DFT results

AlPSb (Sb content 87.5%)/InAs₀.₁₈₇₅P₀.₆₂₅Sb₀.₁₈₇₅ interface, pseudomorphic on AlP₀.₁₂₅Sb₀.₈₇₅(001); HSE06+SOC; conduction band step from AlP₀.₁₂₅Sb₀.₈₇₅ to InAs₀.₁₈₇₅P₀.₆₂₅Sb₀.₁₈₇₅: -0.977 eV; valence band step from InAs₀.₁₈₇₅P₀.₆₂₅Sb₀.₁₈₇₅ to AlP₀.₁₂₅Sb₀.₈₇₅: 0.165 eV; calculated energy gap of AlP₀.₁₂₅Sb₀.₈₇₅: 1.433 eV; calculated energy gap of InAs₀.₁₈₇₅P₀.₆₂₅Sb₀.₁₈₇₅: 0.622 eV
Al0.125Ga0.875Sb/In0.125Ga0.875Sb on In0.0625Ga0.9375Sb(001); HSE06+SOC; conduction band step from Al₀.₁₂₅Ga₀.₈₇₅Sb to In₀.₁₂₅Ga₀.₈₇₅Sb: -0.158 eV; valence band step from In₀.₁₂₅Ga₀.₈₇₅Sb to Al₀.₁₂₅Ga₀.₈₇₅Sb: -0.0786 eV; calculated energy gap of Al₀.₁₂₅Ga₀.₈₇₅Sb: 0.671 eV; calculated energy gap of In₀.₁₂₅Ga₀.₈₇₅Sb: 0.435 eV
CdSSe (Se content 87.5%)/CdMgSe (Cd content 81.25%) interface, pseudomorphic on ZnTe(001); HSE06+SOC; conduction band step from CdS₀.₁₂₅Se₀.₈₇₅ to Cd₀.₈₁₂₅Mg₀.₁₈₇₅Se: 0.207 eV; valence band step from Cd₀.₈₁₂₅Mg₀.₁₈₇₅Se to CdS₀.₁₂₅Se₀.₈₇₅: 0.089 eV; calculated energy gap of CdS₀.₁₂₅Se₀.₈₇₅: 1.444 eV; calculated energy gap of Cd₀.₈₁₂₅Mg₀.₁₈₇₅Se: 1.740 eV
GaAsSb (Sb content 25%)/AlAs interface, pseudomorphic on GaAs₀.₇₅Sb₀.₂₅(001); HSE06+SOC; conduction band step from GaAs₀.₇₅Sb₀.₂₅ to AlAs: 0.182 eV; valence band step from AlAs to GaAs₀.₇₅Sb₀.₂₅: 0.788 eV; calculated energy gap of GaAs₀.₇₅Sb₀.₂₅: 0.863 eV; calculated energy gap of AlAs: 1.832 eV
PbHf₀.₇₅Sn₀.₂₅O₃/KTa₀.₇₅Nb₀.₂₅O₃ interface, pseudomorphic on NdScO₃(001); a dielectric-dependent hybrid+SOC (remark: this method failed a lab check: barrier for electrons); conduction band step from PbHf₀.₇₅Sn₀.₂₅O₃ to KTa₀.₇₅Nb₀.₂₅O₃: -0.406 eV
β-AlIn₀.₅Ga₀.₅O₃/β-AlGaO₃ interface, pseudomorphic on β-Ga₂O₃(001); a dielectric-dependent hybrid+SOC; conduction band step from β-AlIn₀.₅Ga₀.₅O₃ to β-AlGaO₃: 0.730 eV; calculated energy gap of β-AlIn₀.₅Ga₀.₅O₃: 5.14 eV; calculated energy gap of β-AlGaO₃: 6.04 eV
In0.875Al0.125P/In0.875Ga0.125P on InP(001); HSE06+SOC; conduction band step from In₀.₈₇₅Al₀.₁₂₅P to In₀.₈₇₅Ga₀.₁₂₅P: -0.163 eV; valence band step from In₀.₈₇₅Ga₀.₁₂₅P to In₀.₈₇₅Al₀.₁₂₅P: -0.0643 eV; calculated energy gap of In₀.₈₇₅Al₀.₁₂₅P: 1.57 eV; calculated energy gap of In₀.₈₇₅Ga₀.₁₂₅P: 1.35 eV
ZnS0.5625Te0.4375/ZnSe on GaAs(001); HSE06+SOC; conduction band step from ZnS₀.₅₆₂₅Te₀.₄₃₇₅ to ZnSe: -0.327 eV; valence band step from ZnSe to ZnS₀.₅₆₂₅Te₀.₄₃₇₅: 0.446 eV; calculated energy gap of ZnS₀.₅₆₂₅Te₀.₄₃₇₅: 2.200 eV; calculated energy gap of ZnSe: 2.318 eV
AlGaN (Al content 12.5%)/AlGaN (Al content 37.5%) interface, pseudomorphic on GaN(0001); HSE06+SOC; conduction band step from Al₀.₁₂₅Ga₀.₈₇₅N to Al₀.₃₇₅Ga₀.₆₂₅N: 0.285 eV; calculated energy gap of Al₀.₁₂₅Ga₀.₈₇₅N: 3.47 eV; calculated energy gap of Al₀.₃₇₅Ga₀.₆₂₅N: 3.88 eV
In₀.₃₇₅Ga₀.₆₂₅As₀.₇₅P₀.₂₅/In₀.₃₇₅Al₀.₃₁₂₅Ga₀.₃₁₂₅P interface, pseudomorphic on GaAs₀.₈₁₂₅P₀.₁₈₇₅(001); HSE06+SOC; conduction band step from In₀.₃₇₅Ga₀.₆₂₅As₀.₇₅P₀.₂₅ to In₀.₃₇₅Al₀.₃₁₂₅Ga₀.₃₁₂₅P: 0.329 eV; valence band step from In₀.₃₇₅Al₀.₃₁₂₅Ga₀.₃₁₂₅P to In₀.₃₇₅Ga₀.₆₂₅As₀.₇₅P₀.₂₅: 0.721 eV; calculated energy gap of In₀.₃₇₅Ga₀.₆₂₅As₀.₇₅P₀.₂₅: 1.12 eV; calculated energy gap of In₀.₃₇₅Al₀.₃₁₂₅Ga₀.₃₁₂₅P: 2.17 eV
SiGe (Ge content 90.625%)/GaPSb (Sb content 31.25%) interface, pseudomorphic on GaAs(110); HSE06+SOC (remark: this method failed a lab check: barrier for electrons); conduction band step from Si₀.₀₉₃₇₅Ge₀.₉₀₆₂₅ to GaP₀.₆₈₇₅Sb₀.₃₁₂₅: 0.363 eV
CdS₀.₂₅Se₀.₃₁₂₅Te₀.₄₃₇₅/GaSb interface, pseudomorphic on GaSb(110); HSE06+SOC (remark: this method failed a lab check: barrier for electrons); conduction band step from CdS₀.₂₅Se₀.₃₁₂₅Te₀.₄₃₇₅ to GaSb: 0.424 eV
LaInO₃/LaYO₃ interface, pseudomorphic on LaInO₃(001); a dielectric-dependent hybrid+SOC (remark: this method failed a lab check: barrier for electrons); conduction band step from LaInO₃ to LaYO₃: 1.842 eV
InGaAs (In content 6.25%)/AlAsSb (Sb content 25%) interface, pseudomorphic on AlAs₀.₉₃₇₅P₀.₀₆₂₅(110); HSE06+SOC; conduction band step from In₀.₀₆₂₅Ga₀.₉₃₇₅As to AlAs₀.₇₅Sb₀.₂₅: -0.0242 eV; valence band step from AlAs₀.₇₅Sb₀.₂₅ to In₀.₀₆₂₅Ga₀.₉₃₇₅As: 0.0920 eV; calculated energy gap of In₀.₀₆₂₅Ga₀.₉₃₇₅As: 1.20 eV; calculated energy gap of AlAs₀.₇₅Sb₀.₂₅: 1.27 eV
AlSb/GaSb on AlSb(001); HSE06+SOC; conduction band step from AlSb to GaSb: -0.569 eV; valence band step from GaSb to AlSb: -0.508 eV; calculated energy gap of AlSb: 1.543 eV; calculated energy gap of GaSb: 0.466 eV [experimental value: the interface of GaSb with AlSb: conduction band offset 0.51 eV (in size, (100) face, AlSb on GaSb(100), photoemission), valence band offset 0.4 eV (in size, superlattice, photoemission)]
In0.25Ga0.75As0.375P0.625/Al0.0625Ga0.9375As0.125P0.875 on GaP(110); HSE06+SOC; conduction band step from In₀.₂₅Ga₀.₇₅As₀.₃₇₅P₀.₆₂₅ to Al₀.₀₆₂₅Ga₀.₉₃₇₅As₀.₁₂₅P₀.₈₇₅: 0.379 eV; valence band step from Al₀.₀₆₂₅Ga₀.₉₃₇₅As₀.₁₂₅P₀.₈₇₅ to In₀.₂₅Ga₀.₇₅As₀.₃₇₅P₀.₆₂₅: 0.428 eV; calculated energy gap of In₀.₂₅Ga₀.₇₅As₀.₃₇₅P₀.₆₂₅: 1.281 eV; calculated energy gap of Al₀.₀₆₂₅Ga₀.₉₃₇₅As₀.₁₂₅P₀.₈₇₅: 2.088 eV
Al0.75Ga0.25As/Ge on GaAs(110); HSE06+SOC (remark: this method failed a lab check: barrier for electrons); conduction band step from Al₀.₇₅Ga₀.₂₅As to Ge: -0.152 eV
GaAsP (P content 6.25%)/AlGaAs (Al content 81.25%) interface, pseudomorphic on Al₀.₈₁₂₅Ga₀.₁₈₇₅As(001); HSE06+SOC; conduction band step from GaAs₀.₉₃₇₅P₀.₀₆₂₅ to Al₀.₈₁₂₅Ga₀.₁₈₇₅As: 0.188 eV; valence band step from Al₀.₈₁₂₅Ga₀.₁₈₇₅As to GaAs₀.₉₃₇₅P₀.₀₆₂₅: 0.470 eV; calculated energy gap of GaAs₀.₉₃₇₅P₀.₀₆₂₅: 1.32 eV; calculated energy gap of Al₀.₈₁₂₅Ga₀.₁₈₇₅As: 1.98 eV
Al0.3125Ga0.6875Sb/Al0.4375Ga0.5625Sb on Al0.4375Ga0.5625Sb(001); HSE06+SOC; conduction band step from Al₀.₃₁₂₅Ga₀.₆₈₇₅Sb to Al₀.₄₃₇₅Ga₀.₅₆₂₅Sb: 0.115 eV; valence band step from Al₀.₄₃₇₅Ga₀.₅₆₂₅Sb to Al₀.₃₁₂₅Ga₀.₆₈₇₅Sb: 0.061 eV; calculated energy gap of Al₀.₃₁₂₅Ga₀.₆₈₇₅Sb: 0.949 eV; calculated energy gap of Al₀.₄₃₇₅Ga₀.₅₆₂₅Sb: 1.125 eV
InGaAs (In content 56.25%)/In₀.₂₅Al₀.₂₅Ga₀.₅As₀.₈₇₅P₀.₁₂₅ interface, pseudomorphic on In₀.₆₂₅Al₀.₃₇₅As(001); HSE06+SOC; conduction band step from In₀.₅₆₂₅Ga₀.₄₃₇₅As to In₀.₂₅Al₀.₂₅Ga₀.₅As₀.₈₇₅P₀.₁₂₅: 0.433 eV; valence band step from In₀.₂₅Al₀.₂₅Ga₀.₅As₀.₈₇₅P₀.₁₂₅ to In₀.₅₆₂₅Ga₀.₄₃₇₅As: 0.0522 eV; calculated energy gap of In₀.₅₆₂₅Ga₀.₄₃₇₅As: 0.540 eV; calculated energy gap of In₀.₂₅Al₀.₂₅Ga₀.₅As₀.₈₇₅P₀.₁₂₅: 1.03 eV
Ba0.5Pb0.5ZrO3/PbHfO3 on Ba0.5Pb0.5ZrO3(001); a dielectric-dependent hybrid+SOC (remark: this method failed a lab check: barrier for electrons); conduction band step from Ba₀.₅Pb₀.₅ZrO₃ to PbHfO₃: -1.093 eV
BiScO₃/PbHfO₃ interface, pseudomorphic on PbHfO₃(001); a dielectric-dependent hybrid+SOC (remark: this method failed a lab check: barrier for electrons); conduction band step from BiScO₃ to PbHfO₃: 0.241 eV
β-Ga2O3/β-AlGaO3 on β-Ga2O3(001); a dielectric-dependent hybrid+SOC; conduction band step from β-Ga₂O₃ to β-AlGaO₃: 0.863 eV; calculated energy gap of β-Ga₂O₃: 5.04 eV; calculated energy gap of β-AlGaO₃: 6.04 eV
Si0.9375Ge0.0625/Si0.34375Ge0.65625 on Ge(110); HSE06+SOC; conduction band step from Si₀.₉₃₇₅Ge₀.₀₆₂₅ to Si₀.₃₄₃₇₅Ge₀.₆₅₆₂₅: 0.388 eV; valence band step from Si₀.₃₄₃₇₅Ge₀.₆₅₆₂₅ to Si₀.₉₃₇₅Ge₀.₀₆₂₅: -0.293 eV; calculated energy gap of Si₀.₉₃₇₅Ge₀.₀₆₂₅: 0.808 eV; calculated energy gap of Si₀.₃₄₃₇₅Ge₀.₆₅₆₂₅: 0.902 eV